Crystal & Space group & Theory & Result \\
\hline
YZn5 & P6/mmm & r²SCAN & ρλ figure of merit along the worst transport axis 14.5 ×10⁻¹⁶ Ω m² \\
La2Ni2Si & Immm & r²SCAN & ρλ figure of merit along the worst transport axis 28.0 ×10⁻¹⁶ Ω m² \\
Zr$_2$TeSe$_2$ & C2/c, no. 15 & r²SCAN & ρλ figure of merit along the worst transport axis 34.5 ×10⁻¹⁶ Ω m² \\
Th$_2$Cd$_3$Sn$_3$ intermetallic & Pmmm, no. 47 & r²SCAN & ρλ figure of merit along the worst transport axis 16.1 ×10⁻¹⁶ Ω m² \\
LaIrSn$_2$ intermetallic & Cmcm, no. 63 & r²SCAN & ρλ figure of merit along the worst transport axis 56.8 ×10⁻¹⁶ Ω m² \\
YW2Fe10 & Immm & r²SCAN & ρλ figure of merit along the worst transport axis 26.3 ×10⁻¹⁶ Ω m²; current spin polarization 28 % \\
PdAu$_3$Zn$_6$ intermetallic & P2$_1$/m, no. 11 & r²SCAN & ρλ figure of merit along the worst transport axis 16.6 ×10⁻¹⁶ Ω m² \\
Sc$_5$Rh$_4$Al intermetallic & P4/mmm, no. 123 & r²SCAN & ρλ figure of merit along the worst transport axis 28.0 ×10⁻¹⁶ Ω m² \\
YPtGa intermetallic & Pnma, no. 62 & r²SCAN & ρλ figure of merit along the worst transport axis 22.4 ×10⁻¹⁶ Ω m² \\
CaMgAg2Sb2 & Pm & r²SCAN & ρλ figure of merit along the worst transport axis 366 ×10⁻¹⁶ Ω m² \\
Zn$_{11}$In intermetallic & I4$_1$/amd, no. 141 & r²SCAN & ρλ figure of merit along the worst transport axis 16.4 ×10⁻¹⁶ Ω m² \\
Y$_4$RhAu$_3$ intermetallic & P4/mmm, no. 123 & r²SCAN & ρλ figure of merit along the worst transport axis 14.4 ×10⁻¹⁶ Ω m² \\
Pd$_5$Pt$_5$Cu$_2$ intermetallic & C2/m, no. 12 & r²SCAN & ρλ figure of merit along the worst transport axis 11.3 ×10⁻¹⁶ Ω m² \\
chromium nickel antimonide (Cr$_2$Ni$_9$Sb) & P4/mmm, no. 123 & r²SCAN & ρλ figure of merit along the worst transport axis 26.4 ×10⁻¹⁶ Ω m²; current spin polarization 58 % \\
platinum indium silicide (Pt$_7$InSi$_2$) & I4/mmm, no. 139 & r²SCAN & ρλ figure of merit along the worst transport axis 19.9 ×10⁻¹⁶ Ω m² \\
Ba$_3$Pd$_4$In$_4$ intermetallic & Immm, no. 71 & r²SCAN & ρλ figure of merit along the worst transport axis 39.7 ×10⁻¹⁶ Ω m² \\